Simulation summary

r²SCAN gives Ca$_4$NiO$_5$(2 0 1) surface (space group C2/m) a surface formation energy of 0.90 J m⁻².

r²SCAN predicts that La2MnPt3Sb4 (space group P-4m2) has a Mn spin moment magnitude (with SOC) of 3.92 μ_B.

r²SCAN predicts that ScZrNi$_2$Al$_4$ (space group Amm2) has an unscreened Drude plasma energy of 3.32 eV, a lowest of the three principal unscreened plasma energies of 1.66 eV, a ħω of the lowest plasmon of 16.17 eV, an α$_s$ (opaque sample) of 45 %, a luminous transmittance T$_{lum}$ for a 10 nm thin film of 24 % and a width of the hyperbolic region of 0.01 eV.

r²SCAN+rVV10 with HSE06 band edges predicts that a sulfur monovacancy (V$_{\mathrm{S}}$) in 1T-platinum disulphide (space group P$\bar{3}$m1) has a zero-phonon energy for hole capture at a centre of charge -1 of 0.82 eV, a relaxation energy for hole capture in charge state -1 of 0.16 eV, a mean phonon energy E$_{ph}$ for capture of a hole by the -1 charge state of 30 meV, a lower limit of the Huang-Rhys parameter for hole capture at q = -1 of 5.2, a classical nonradiative hole-trapping barrier (defect charge -1 before capture) of 0.70 eV and an E$_{em}$ (radiative h⁺ capture, initial charge -1) of 0.66 eV.

HSE gives Ba$_4$Mo$_3$O$_{10}$ (space group P2$_1$) a largest atomic magnetic moment of 1.31 μ_B and a magnetization of 0.00 T.

r²SCAN gives FrLiCdO2 (space group No. 12) an electron band mass of 0.28 mₑ.

r²SCAN predicts that LiGdCl$_4$(1 1 2) surface (space group I4$_1$/a) (outermost layer Cl, subsurface 2 Cl) has a surface relaxation Δz of the outer Cl atoms (relative to the slab center, outward positive) of 0.00 Å.

r²SCAN+U gives Cu$_2$FeAlO$_5$ (space group Cc) a calculated minimum direct energy gap of 1.25 eV.